DFT results

HfPtGe (Pnma, No. 62) by PBEsol -> total magnetic moment 0.00 μB per formula unit
LaAgCd2Te4 (P3m1, No. 156) by r²SCAN+rVV10 -> total magnetic moment per formula unit 0.00 Bohr magnetons
Sc4CoAu3 (P4/mmm, No. 123) by r²SCAN -> total spin moment 0.75 μB per formula unit
ScRh2Cu (Fm-3m) by r²SCAN -> total magnetic moment 0.00 μB per formula unit
Bi2O3 (bismuth oxide) (P21/m, No. 11) by r²SCAN -> magnetic moment 0.00 μB per formula unit
K3LuBr6 (P21/c) by r²SCAN+rVV10 -> magnetic moment 0.00 μB/formula unit
LiBaBi (P63/mmc, No. 194) by r²SCAN -> total spin moment per formula unit 0.00 μB
SrCoTeO2 (P4/mmm, No. 123) by PBE -> total magnetic moment per formula unit 0.00 Bohr magnetons